formula	space group	functional	E_f [eV atom⁻¹]
TiMnRhSn	F-43m	r2SCAN+rVV10	-0.46
RaSrMnAmO6	F-43m	r2SCAN+U	-2.77